Simulation summary

Task: estimate the strained cells' stresses (r2SCAN+rVV10) result for ScSb3Te6 (R-3m, rhombohedral).
Answer: longitudinal modulus, as AMSET was given it 55 GPa